Calculated properties

Task: estimate the r2SCAN result for CsRb₂HgF₅ (I4/mcm).
Answer: heat of formation -2.44 eV per atom

Task: estimate the r2SCAN result for MgPd₇Si₂ (I4/mmm).
Answer: heat of formation -0.64 eV per atom

Task: estimate the HSE06+D3 result for Ag₂SiSeS₂ (Cmc2₁).
Answer: heat of formation -0.40 eV per atom

Q: What does optB88-vdW give for Mg₂SiGeN₄ (Pc) (remark: doubtful: it includes the strain energy of another functional's geometry)?
A: The heat of formation is -1.05 eV per atom.

Q: What does r2SCAN give for CaZr2F10 (C2/c)?
A: The heat of formation is -4.07 eV per atom.

Task: estimate the r2SCAN result for NbMo (P4/nmm).
Answer: heat of formation -0.09 eV per atom

Task: estimate the OFR2 result for HfNi6Zn (P-6m2) (remark: doubtful: it includes the strain energy of another functional's geometry).
Answer: heat of formation -0.26 eV per atom

Task: estimate the r2SCAN+rVV10 result for Nb₃SI₄Cl₃ (P3m1).
Answer: heat of formation -1.15 eV per atom